Computed values

r2SCAN+rVV10 predicts that lithium barium tantalum sulfide (LiBaTaS4) in P2_1/m, no. 11 has a cell volume (Z = 2) of 358.1 Å³.
LDA predicts that GaInB2N4 in R3m, no. 160 has a cell volume (hexagonal axes) of 220.9 Å³ and a number of formula units Z of 3.
r2SCAN+rVV10 gives PdZn3 in P-6m2 a cell volume of 57.00 Å³, a number of atoms in the cell of 4 and a volume per atom of 14.25 Å³.
PBEsol predicts that the Cr-Al compound CrAl4 in Im-3m, no. 229 has a cell volume of 179.6 Å³, a number of formula units Z of 2 and a volume per atom of 17.96 Å³.
PBEsol gives Ga in Cmce, no. 64 a cell volume (8 atoms) of 155.2 Å³.
r2SCAN+U gives sodium cadmium molybdenum fluoride (NaCdMoF6) in P-31c, no. 163 a cell volume of 257.8 Å³, a number of formula units Z of 2 and a volume per atom of 14.32 Å³.
PET-OMAD-S (machine-learned potential) gives tungsten niobium molybdenum arsenide (WNb2MoAs4) in Pmm2, no. 25 a cell volume of 131.4 Å³ and a number of formula units Z of 1.
r2SCAN+D3(BJ) predicts that hafnium tin oxide (HfSnO4) in P-3m1, no. 164 has a cell volume of 161.9 Å³, a number of atoms in the cell of 12 and a volume per atom of 13.50 Å³.
r2SCAN gives the Lu-Ga compound LuGa3 in I4/mmm, no. 139 a cell volume (32 atoms) of 594.6 Å³ and a volume per atom of 18.58 Å³.
r2SCAN+rVV10 gives Bi in I-43d, no. 220 a cell volume (16 atoms) of 541.8 Å³ and a volume per atom of 33.86 Å³.
SevenNet-l3i5 (machine-learned potential) predicts that TiSi4C5 in R3m, no. 160 has a cell volume (hexagonal axes, 30 atoms) of 330.4 Å³.
PBE gives strontium indium arsenide (SrIn2As2) in R-3m, no. 166 a cell volume (hexagonal axes, 15 atoms) of 440.9 Å³ and a volume per atom of 29.39 Å³.
r2SCAN predicts that InKPo in P2_1/m, no. 11 has a cell volume of 235.5 Å³ and a number of formula units Z of 2.
r2SCAN+rVV10 gives the Cs-Au compound CsAu in Pnma, no. 62 a cell volume of 305.0 Å³ and a number of atoms in the cell of 8.
PBE gives Pb3SeTe2 in P-3m1, no. 164 a cell volume of 201.1 Å³ and a number of atoms in the cell of 6.
PBEsol predicts that Ge2Pb7C3 in Cm has a cell volume (Z = 2) of 567.1 Å³.
r2SCAN gives zinc molybdenum nitride (ZnMoN2) in P6_3mc, no. 186 a cell volume (Z = 2) of 84.00 Å³.
rev-vdW-DF2 predicts that AlB2As3 in Fmm2, no. 42 has a cell volume of 524.8 Å³ and a number of formula units Z of 4.
HSE06+D3 gives C3H9ISn in P21/m a cell volume of 396.9 Å³ and a number of atoms in the cell of 28.
BLYP gives calcium manganese copper oxide (Ca3MnCuO5) in Imm2, no. 44 a cell volume (20 atoms) of 261.0 Å³.
r2SCAN gives strontium copper niobium oxide (Sr3CuNb2O9) in C2/m, no. 12 a cell volume of 387.9 Å³ and a number of atoms in the cell of 30.
r2SCAN+D3(BJ) gives LaAl2C2 in P-3m1 a cell volume (5 atoms) of 69.31 Å³ and a volume per atom of 13.86 Å³.
PBEsol gives pyrochlore Ti2Lu2O7 a cell volume (88 atoms) of 989.0 Å³ and a volume per atom of 11.24 Å³.
r2SCAN gives Heusler AlNbCo2 in Fm-3m, no. 225 a cell volume of 209.1 Å³ and a number of formula units Z of 4.